Computed values

When InTi3O in Pm-3m is calculated with r²SCAN, the formation energy is -1.25 eV per atom.
We ran PET-OMat-S (machine-learned potential) on Pd5IrAg2 in P2/m and found that its formation energy is 0.03 eV per atom.
When SnCd31Se24S8 in Cm is calculated with HSEsol, the formation energy is -0.71 eV per atom.
When Zn3Hf in Cmcm is calculated with r²SCAN, the formation energy is -0.23 eV per atom.
When PtY2O2 in I4/mmm is calculated with WC, the formation energy is -2.73 eV per atom.
When Ca2Cu3AlGe4 in P-4m2 is calculated with r²SCAN, the formation energy is -0.42 eV per atom.
When a random mixed crystal of BeS1−xSex (x = 0.892) in F-43m is calculated with r²SCAN, the formation energy is -0.96 eV per atom.
We ran r²SCAN+rVV10 on NpBi2Rb3Se6 in C2/m and found that its formation energy is -1.21 eV per atom.
When HfCs2F6 in P-3m1 is calculated with PBE, the formation energy is -3.44 eV per atom.
When ZnCu4La5 in P4/mmm is calculated with r²SCAN, the formation energy is -0.16 eV per atom.
When MnYCsCl6 in P312 is calculated with r²SCAN+U+rVV10, the formation energy is -2.23 eV per atom.
When SnGaLiSe4 in Ama2 is calculated with PBEsol, the formation energy is -0.56 eV per atom.
When CuLaOS in P4/nmm is calculated with optB88-vdW, the formation energy is -2.23 eV per atom.
We ran r²SCAN+rVV10 on Zn2La5N2 in Ima2 and found that its formation energy is -0.80 eV per atom.
When T′-CuLa2O4 in I4/mmm is calculated with vdW-DF2, the formation energy is -2.96 eV per atom.
When Zn3CuRu in Cmcm is calculated with r²SCAN, the formation energy is -0.06 eV per atom.